r2SCAN+rVV10 gives Cu₂PuRa₂S₅ (C2/m, No. 12) a formation energy per atom of -1.7 eV atom⁻¹.
r2SCAN predicts that Sc6Ni18Si11 (Immm) has an average atomic basin volume of scandium from Bader analysis of 9.8 Å3, an average atomic basin volume of nickel from Bader analysis of 12.8 Å3 and an average atomic basin volume of silicon from Bader analysis of 12.9 Å3.
HSE06 predicts that Sn on Si's site next to interstitial Si in diamond cubic Si (Fd-3m) has a (2+/0) CTL above the VBM of 0.74 eV, a (2+/0) CTL below the CBM of 0.41 eV, a (0/-) CTL above the VBM of 1.12 eV and a (0/-) CTL below the CBM of 0.02 eV.
r2SCAN with HSE06 band edges gives a sulfur interstitial (Sᵢ) in tetragonal PtS (optimal growth conditions for forming the defect) a formation energy for E_F in the middle of the band gap of 3.62 eV.
r2SCAN gives the (21-30) surface of CuH (P63mc) (ending in CuH over CuH) an E − E_VBM of occupied surface states of 0.12 eV and a directionally averaged tensile surface stress of 0.3 N/m.
r2SCAN predicts that Ir₃Pt₃V₂ (Pm, No. 6) has a V 3d partial density of states at the Fermi level per eV per V atom of 0.89, an Ir 5d partial density of states at the Fermi level per eV per Ir atom of 0.65 and a Pt 5d partial density of states at the Fermi level per eV per Pt atom of 0.51.
r2SCAN gives Tl₃Tm (Pm3̄m, No. 221) a formation energy per atom of -0.2 eV atom⁻¹.
Meep, on r2SCAN+rVV10 with the gap of HSE06 predicts that chalcopyrite As₂SnZn (I4̄2d, No. 122) has a WGP extinction ratio at 365 nm of 23.0 dB and a wire-grid polarizer transmittance at 365 nm of 68 %.
r2SCAN predicts that Mo₃TiVW (P2₁/m, No. 11) has a plasma energy of 5.35 eV, a √⟨v_F²⟩ of 4.96 ×10⁵ m/s, a ρλ of 9.30 ×10⁻¹⁶ Ω m², a lowest plasma frequency ω_p of 4.53 eV, a max. plasma freq. of 6.05 eV and a ρλ product along the best axis of 7.40 ×10⁻¹⁶ Ω m².
r2SCAN gives N₂TaTi (P4/mmm, No. 123) a Ti 3d partial density of states at the Fermi level per eV per Ti atom of 0.86, a Ta 5d partial density of states at the Fermi level per eV per Ta atom of 0.52 and a N 2p partial density of states at the Fermi level per eV per N atom of 0.12.
r2SCAN predicts that Cu₂Se₂SiTe₂Zn (Fmm2, No. 42) (temperature: 600 K) has a 50% quantile of the κ_L-weighted phonon frequency distribution for a 100 nm grain size of 40 cm-1 and a 90% quantile of the κ_L-weighted phonon frequency distribution for a 100 nm grain size of 83 cm-1.
PET-MAD-S 1.6 (machine-learned potential) gives AlCNb₂ (R3̄m, No. 166) (under biaxial strain of +3% in the (0001) plane) a lowest zone-center optical phonon frequency (negative if imaginary) of 168.8 cm-1.